Calculated properties

| Compound | Symmetry | Functional | Unit cell volume [Å³] | Number of formula units Z |
|---|---|---|---|---|
| ZrIrAuIn | F-43m | SCAN | 287.4 | 4 |